compound, space group, case, theory, static frequency of the lowest Γ-point optical phonon at 300 K from SCPH with a machine-learned potential [cm-1]
AgInSeS, #24, temperature: 300, "PET-MAD, anharmonic (SCPH), static frequency at 300 K, on a structure that the potential relaxed and DFT didn't", 12